{"compound": "NH3OF4", "space_group": "R3m", "method": "r2SCAN+rVV10", "ρ [g/cm³]": 1.63, "signed distance to the hull of all other phases (positive above) [meV atom⁻¹]": 29, "E_coh [eV atom⁻¹]": 3.28}
{"compound": "In1 Te3 Y1", "space_group": "R3m", "method": "optB86b-vdW", "ρ [g/cm³]": 5.45, "signed distance to the hull of all other phases (positive above) [meV atom⁻¹]": 29}
{"compound": "MnRhP", "space_group": "P-62m", "method": "DFT (r2SCAN)", "ρ [g/cm³]": 7.78, "signed distance to the hull of all other phases (positive above) [meV atom⁻¹]": 7, "E_coh [eV atom⁻¹]": 4.76, "total density of states (TDOS) at EF [per eV per atom]": 0.27}
{"compound": "lonsdaleite Si", "system": "shear strain of +2.25% between the [1-100] and [11-20] directions", "method": "PET-MAD-S 1.6 (machine-learned potential)", "lowest Γ-point phonon frequency excluding acoustic modes (imaginary reported as negative) [cm⁻¹]": 119.1}
{"compound": "Nb1 Se2", "space_group": "P63/mmc", "system": "freestanding sheet, 2-layer", "method": "r2SCAN+D3(BJ)-ATM", "cleavage energy Ecl [J/m2]": 0.34}
{"compound": "Al1 F4 Rb1", "space_group": "P4/mbm", "method": "DFT (r2SCAN)", "ρ [g/cm³]": 3.81, "signed distance to the hull of all other phases (positive above) [meV atom⁻¹]": -19, "E_coh [eV atom⁻¹]": 4.96}
{"compound": "As1 B2 Mo1 Ti4", "space_group": "I4/mcm", "method": "DFT (r2SCAN)", "magnetic moment per atom [μ_B/atom]": 0.00}
{"compound": "Cs2 Hg3 I8", "space_group": "Cm", "method": "hybrid DFT (HSE06)", "computed lowest direct bandgap [eV]": 2.64}
{"compound": "Nb2SiTe4", "space_group": "Pbam", "method": "DFT (PBE)", "formation energy [eV atom⁻¹]": -0.50}
{"compound": "CeOF2", "space_group": "Pna21", "method": "DFT (r2SCAN)", "bulk modulus B0 [GPa]": 90}
{"compound": "F2 Pb1", "space_group": "P-62c", "method": "DFT (r2SCAN)", "formation energy [eV atom⁻¹]": -2.55, "experiment": "F2 Pb1 (phase not stated): formation enthalpy -158.5 kcal/mol, or -2.291 eV/atom (single crystal, 298 K)"}
{"compound": "Na4Mg5Se5Cl4", "space_group": "Pmn21", "method": "r2SCAN, of the electrons alone, at long wavelengths", "refractive index (RI)": 1.797, "linear birefringence": 0.102}
{"compound": "Pd2ClF3", "space_group": "Pmn21", "method": "DFT (r2SCAN)", "maximum local magnetic moment [Bohr magnetons]": 1.34, "saturation magnetization [T]": 0.00}
{"compound": "half-Heusler MgAgSb", "system": "under an applied pressure of 6 GPa", "method": "DFT (LDA)", "density of states N(E) averaged over approximately EF ± 0.2 eV [states/eV per atom]": 0.141}
{"compound": "L10 AuCu", "space_group": "P4/mmm", "system": "biaxial ε∥ = +1%, (001) plane", "method": "EAM (force field)", "lowest Γ-point phonon frequency excluding acoustic modes (imaginary reported as negative) [cm⁻¹]": 144.6}
{"compound": "Ba2CaN2", "space_group": "I4/mmm", "method": "TPSS", "mean atomic volume [Å³ per atom]": 25.8}